Simulation summary

We ran DFT-r2SCAN on Al3 Ca1 Nd1 O7 (space group Cmm2) (remark: 4f moments left out) and found that its magnetic moment is 0.00 μB/formula unit.
When Cr2 Mo3 N6 Ti1 (space group P-31m) is calculated with AM05 (remark: another spin order may be lower), the magnetic moment is 1.58 μB/formula unit.
We ran DFT-r2SCAN on Ca3 Fe1 In1 O6 (space group R-3c) and found that its magnetic moment is 0.00 μB/formula unit.
When Cr4 S3 Se1 (space group I4/mmm) is calculated with r2SCAN+rVV10, the magnetic moment is 0.02 μB/formula unit.
We ran r2SCAN+rVV10 on Cu1 P3 Si2 (space group Cc) and found that its magnetic moment is 0.00 μB/formula unit.
We ran r2SCAN+rVV10 on Ba3 Se7 Th1 (space group Imm2) and found that its magnetic moment is 0.00 μB/formula unit.
When CoC4N2H4Cl2 (space group Cmmm) is calculated with r2SCAN+rVV10 (remark: other calculations of this phase find no net moment), the magnetic moment is 1.00 μB/formula unit.
When O12 Te1 Tl4 W1 (space group P321) is calculated with r2SCAN+rVV10, the magnetic moment is 0.00 μB/formula unit.
When B2 C2 Tm1 (space group I4/mcm) is calculated with DFT-r2SCAN (remark: 4f moments left out), the magnetic moment is 0.00 μB/formula unit.
When Mn3Co6Ga2Sb (space group P-3m1) is calculated with DFT-r2SCAN (remark: another spin order may be lower), the magnetic moment is 14.82 μB/formula unit.
When Li2BiSe2Br (space group R3m) is calculated with DFT-r2SCAN, the magnetic moment is 0.00 μB/formula unit.
We ran DFT-r2SCAN on Mn3 O4 Zn1 (space group P-43m) (remark: not the ground state) and found that its magnetic moment is 15.00 μB/formula unit.
We ran DFT-r2SCAN on C2 La1 Mn2 (space group I4/mmm) and found that its magnetic moment is 3.18 μB/formula unit.
When Cs3 Ga8 Pb1 (space group I-4m2) is calculated with DFT-r2SCAN, the magnetic moment is 0.00 μB/formula unit.
When CaMnPd2O6 (space group C2/m) is calculated with r2SCAN+U, the magnetic moment is 0.00 μB/formula unit.
When Na2Ti5O10 (space group P2/m) is calculated with DFT-r2SCAN, the magnetic moment is 0.00 μB/formula unit.
When Bi2 Ca1 Te4 (space group R-3m) is calculated with r2SCAN+rVV10, the magnetic moment is 0.00 μB/formula unit.
We ran r2SCAN+rVV10 on AlSiSe (space group R-3m) and found that its magnetic moment is 0.00 μB/formula unit.
When Ti4V2Ga2Ge4C3 (space group C2/c) is calculated with DFT-PBEsol, the magnetic moment is 0.00 μB/formula unit.
When Ag1 Ga1 I4 (space group I-4) is calculated with r2SCAN+rVV10, the magnetic moment is 0.00 μB/formula unit.
When B4 Co11 Nd3 (space group P6/mmm) is calculated with DFT-r2SCAN (remark: 4f moments left out), the magnetic moment is 9.91 μB/formula unit.
We ran DFT-r2SCAN on UNi2B2C (space group I4/mmm) and found that its magnetic moment is 0.00 μB/formula unit.
When Al1 Cu5 (space group P-62m) is calculated with DFT-r2SCAN, the magnetic moment is 0.00 μB/formula unit.
We ran vdW-DF-cx on Hf1 O6 Ru1 Sr2 (space group C2/m) (remark: another spin order may be lower) and found that its magnetic moment is 2.0 μB/formula unit.
We ran DFT-r2SCAN on In1 Pd1 Sn1 (space group Pnma) and found that its magnetic moment is 0.00 μB/formula unit.
We ran DFT-r2SCAN on Mn2 N16 Th1 U7 (space group P4mm) and found that its magnetic moment is 0.00 μB/formula unit.
When Ru3 Si4 Zr2 (space group C2/c) is calculated with DFT-r2SCAN, the magnetic moment is 0.00 μB/formula unit.
When TlNi3CoO8 (space group R-3m) is calculated with r2SCAN+rVV10, the magnetic moment is 0.00 μB/formula unit.
We ran DFT-r2SCAN on B1 O4 V1 (space group C2221) and found that its magnetic moment is 0.00 μB/formula unit.
When Ga1 Ni1 O4 Zn1 (space group C2/c) is calculated with r2SCAN+U, the magnetic moment is 0.00 μB/formula unit.
When O11 Te4 Y2 (space group C2/c) is calculated with PBE0, the magnetic moment is 0.00 μB/formula unit.
We ran DFT-r2SCAN on Mn1 Pt6 Zr1 (space group P4/mmm) and found that its magnetic moment is 5.0 μB/formula unit.